Computed values

- CuSnSbSe3 (P21/m): HSE06+SOC intrinsic carrier density at 300 K 8.2e+13 cm⁻³, intrinsic carrier density at 600 K 1.7e+17 cm⁻³, intrinsic carrier density at 900 K 2.9e+18 cm⁻³
- AgPSe3F6 (C2/m): r2SCAN+SOC intrinsic carrier density at 900 K 2.8e+15 cm⁻³
- calcium phosphide (Ca5P8) (C2/m): HSE06+SOC intrinsic carrier density at 900 K 1.7e+15 cm⁻³
- ZrNiSi (Pnma): r2SCAN+SOC (remark: The undoped crystal's own electrons and holes change the coefficient by 10 μV/K or more up to 10²¹ per cm³ at 300 K, up to 10²¹ at 600 K and up to 10²¹ at 900 K, and the second set's often at heavier doping and lower temperature too. Those values, of which some even have their sign reversed, hang on the overlap, and on giving electrons and holes the same relaxation time. HSE06 gives these bands no gap) intrinsic carrier density at 300 K 2.6e+20 cm⁻³, intrinsic carrier density at 600 K 4.7e+20 cm⁻³, intrinsic carrier density at 900 K 8.5e+20 cm⁻³
- anti-K2NiF4-type Sr4Sb2O: r2SCAN+SOC intrinsic carrier density at 600 K 3.5e+14 cm⁻³, intrinsic carrier density at 900 K 3.1e+16 cm⁻³
- Cu2Sb (P4/nmm): r2SCAN+SOC (remark: The undoped crystal's own electrons and holes change the coefficient by 10 μV/K or more up to 10²¹ per cm³ at 300 K, up to 10²¹ at 600 K and up to 10²¹ at 900 K, and the second set's often at heavier doping and lower temperature too. Those values hang on the overlap, and on giving electrons and holes the same relaxation time. r2SCAN can close a real gap) intrinsic carrier density at 300 K 7.2e+21 cm⁻³, intrinsic carrier density at 600 K 7.2e+21 cm⁻³, intrinsic carrier density at 900 K 7.2e+21 cm⁻³
- strontium palladium platinum oxide (SrPdPt2O6) (Cmmm): HSE06+SOC intrinsic carrier density at 900 K 1.3e+16 cm⁻³
- platinum tin sulfide (PtSnS) (Pca21): r2SCAN+SOC (remark: The undoped crystal's own electrons and holes change the coefficient by 10 μV/K or more up to 10¹⁹ per cm³ at 900 K, and the second set's often at heavier doping and lower temperature too. Those values hang on the gap, and on giving electrons and holes the same relaxation time. r2SCAN usually makes a gap too narrow. HSE06 gives these bands a gap of 1.03 eV) intrinsic carrier density at 600 K 4.9e+16 cm⁻³, intrinsic carrier density at 900 K 1.4e+18 cm⁻³
- ZnInGaTe2Se2 (C2): HSE06+SOC intrinsic carrier density at 900 K 1.3e+15 cm⁻³
- strontium magnesium copper antimonide (Sr3Mg2Cu2Sb4) (P-3m1): HSE06+SOC intrinsic carrier density at 300 K 8.4e+13 cm⁻³, intrinsic carrier density at 600 K 9.5e+16 cm⁻³, intrinsic carrier density at 900 K 1.4e+18 cm⁻³
- ThOSe (P4/nmm): r2SCAN+SOC (remark: The undoped crystal's own electrons and holes change the coefficient by 10 μV/K or more up to 10¹⁸ per cm³ at 900 K, and the second set's often at heavier doping and lower temperature too. Those values hang on the gap, and on giving electrons and holes the same relaxation time. r2SCAN usually makes a gap too narrow. HSE06 gives these bands a gap of 1.36 eV) intrinsic carrier density at 600 K 1.4e+15 cm⁻³, intrinsic carrier density at 900 K 8.4e+16 cm⁻³
- calcium aluminum phosphide (Ca5Al2P6) (Pbam): HSE06+SOC intrinsic carrier density at 600 K 1.2e+15 cm⁻³, intrinsic carrier density at 900 K 9.7e+16 cm⁻³